Simulation summary

AuSi (#63) was studied in r2SCAN meta-GGA, where its increase in Raman shift of the highest-energy Raman-allowed mode under a linear compression of 1% equals 15.2 cm⁻¹.